DFT results

Within SevenNet-l3i5+D3(BJ) (machine-learned potential), MgCd₃Se₂Te₂ (No. 156) is found to have a conventional cell volume of 249.7 Å³ and a number of atoms in the cell of 8.
Within DFT (LDA), AuPt₆Fe (No. 123) is found to have a conventional cell volume (8 atoms) of 116.6 Å³.
Within hybrid DFT (HSE06), ZnMgAu₂As₂ (No. 115) is found to have a conventional cell volume of 120.0 Å³ and a number of formula units Z of 1.
half-Heusler InLiGe was studied in PET-OMAD-S (machine-learned potential), where its conventional cell volume (12 atoms) equals 249.0 Å³.